First-principles data

hexagonal Cu3Al5 (space group P-6m2, no. 187)
functional: optB86b-vdW
unit cell volume: 114.4 Å³
number of atoms in the cell: 8

orthorhombic RbZnAuTe2 (space group Cmme, no. 67)
functional: DFT-PBEsol
cell volume V: 643.3 Å³
number of formula units Z: 4